O1 Te1 Zn2 [No. 122]; r²SCAN; total magnetic moment 0.00 μB per formula unit
KTlO2 [R-3m]; r²SCAN; total magnetic moment per formula unit 0.00 μB
Mn8 Se1 Te7 [No. 156]; r²SCAN (remark: not the ground state); magnetic moment per formula unit 40.0 μB
Fe1 Pd1 Pt2 [No. 123]; GGA-PBEsol (remark: not the ground state); net moment per formula unit 4.36 μB
Ba1 Mg1 S2 [No. 122]; r²SCANh; magnetic moment 0.00 μB/formula unit
Ag2 Mn3 O10 Y2 [No. 139]; r²SCAN (remark: another spin order may be lower); net magnetic moment 8.99 μB per formula unit
C1 Os1 Tc2 [No. 187]; GGA-PBE; total spin moment per formula unit 0.00 μB
Ba2TiVO6 [P4/mmm]; SCAN (remark: other calculations of this phase find no net moment); net magnetic moment 1.0 μB/formula unit
CrRu3Al2 [Cmmm]; OFR2; total spin moment per formula unit 0.92 μB
Br12 Mn5 Na1 [No. 12]; r²SCAN+U+rVV10; total spin moment 0.00 μB/formula unit
MgCrPt4 [P4/mmm]; r²SCAN (remark: the magnetic order is undecided); total magnetic moment 0.00 μB per formula unit
Ba3 Ga1 Ir2 [No. 14]; r²SCAN; total spin moment 0.00 μB per formula unit